| Crystal | Symmetry | Functional | Total magnetic moment per atom [Bohr magnetons per atom] |
|---|---|---|---|
| cubic TaRuCoGa | #216 | AM05 | 0.23 |
| Ce2CrIrP2O2 | P-4m2 | r²SCAN | 0.47 |